Simulation summary

| compound | space group | system | theory | smallest direct quasiparticle gap from G0W0 on top of HSE06 [eV] | difference between the lowest direct and fundamental band gaps (E_dir − Eg) from G₀W₀ on top of HSE06 [eV] |
|---|---|---|---|---|---|
| trigonal HK3O3Sn2 | P-3m1 | start: HSE06 | G0W0 from HSE06 | 3.82 | 0.14 |
| monoclinic H2PRb2 | Cm | start: HSE06 | G0W0 from HSE06 | 3.15 | 0.00 |
| cubic ordered Mg0.25Cd0.75Se | P-43m | start: HSE06 | G0W0 from HSE06 | 2.53 | 0.00 |
| tetragonal barium peroxide | I4/mmm | - | G0W0 from HSE06 | 5.22 | 0.00 |